compound	space group	method	result
BeZn4S5	#119	DFT-r2SCAN	S_vib(50 K) 23 J/(mol K); S_vib(100 K) 77 J/(mol K); S_vib(200 K) 182 J/(mol K); S_vib(298 K) 263 J/(mol K); S_vib(600 K) 425 J/(mol K); S_vib(1000 K) 550 J/(mol K)
Zr3Ba2S8	#12	r²SCAN+rVV10	S_vib(50 K) 53 J/(mol K); S_vib(100 K) 147 J/(mol K); S_vib(200 K) 308 J/(mol K); S_vib(298 K) 422 J/(mol K); S_vib(600 K) 640 J/(mol K); S_vib(1000 K) 802 J/(mol K)
Ir2ZnS4	#227	DFT-r2SCAN	S_vib(50 K) 11.9 J/(mol K); S_vib(100 K) 46.2 J/(mol K); S_vib(200 K) 117.6 J/(mol K); S_vib(298 K) 175.0 J/(mol K); S_vib(600 K) 287.7 J/(mol K); S_vib(1000 K) 375.2 J/(mol K)
Lu3GdS6	#11	DFT-r2SCAN	S_vib(50 K) 36 J/(mol K); S_vib(100 K) 107 J/(mol K); S_vib(200 K) 232 J/(mol K); S_vib(298 K) 321 J/(mol K); S_vib(600 K) 488 J/(mol K); S_vib(1000 K) 614 J/(mol K)
davidlloydite (Zn3(AsO4)2·4H2O)	-	DFT-r2SCAN	S_vib(50 K) 30 J/(mol K); S_vib(100 K) 105 J/(mol K); S_vib(200 K) 260 J/(mol K); S_vib(298 K) 392 J/(mol K); S_vib(600 K) 692 J/(mol K); S_vib(1000 K) 952 J/(mol K)
Ge2SbSe3	#11	r²SCAN+rVV10	S_vib(50 K) 43.8 J/(mol K); S_vib(100 K) 105.6 J/(mol K); S_vib(200 K) 192.6 J/(mol K); S_vib(298 K) 249.0 J/(mol K); S_vib(600 K) 351.6 J/(mol K); S_vib(1000 K) 427.8 J/(mol K)
LiAlAs2O7	C2	DFT-r2SCAN	S_vib(100 K) 37 J/(mol K); S_vib(200 K) 110 J/(mol K); S_vib(298 K) 177 J/(mol K); S_vib(600 K) 330 J/(mol K); S_vib(1000 K) 461 J/(mol K)
KBePO4	Pna21	DFT-r2SCAN	S_vib(50 K) 9.1 J/(mol K); S_vib(100 K) 32.9 J/(mol K); S_vib(200 K) 78.4 J/(mol K); S_vib(298 K) 116.9 J/(mol K); S_vib(600 K) 208.6 J/(mol K); S_vib(1000 K) 289.1 J/(mol K)
Lu4Hf3O12	P-1	DFT-r2SCAN	S_vib(50 K) 32 J/(mol K); S_vib(100 K) 110 J/(mol K); S_vib(200 K) 268 J/(mol K); S_vib(298 K) 403 J/(mol K); S_vib(600 K) 692 J/(mol K); S_vib(1000 K) 923 J/(mol K)
CrV2MoO6	R3	r²SCAN+U	S_vib(50 K) 4 J/(mol K); S_vib(100 K) 25 J/(mol K); S_vib(200 K) 92 J/(mol K); S_vib(298 K) 157 J/(mol K); S_vib(600 K) 305 J/(mol K); S_vib(1000 K) 426 J/(mol K)
IrMg3O6	#148	DFT-r2SCAN	S_vib(50 K) 7 J/(mol K); S_vib(100 K) 31 J/(mol K); S_vib(200 K) 101 J/(mol K); S_vib(298 K) 167 J/(mol K); S_vib(600 K) 315 J/(mol K); S_vib(1000 K) 436 J/(mol K)
FeBr2·4H2O	P21/c	r²SCAN+U+rVV10	S_vib(50 K) 38 J/(mol K); S_vib(100 K) 99 J/(mol K); S_vib(200 K) 204 J/(mol K); S_vib(298 K) 285 J/(mol K); S_vib(600 K) 459 J/(mol K); S_vib(1000 K) 604 J/(mol K)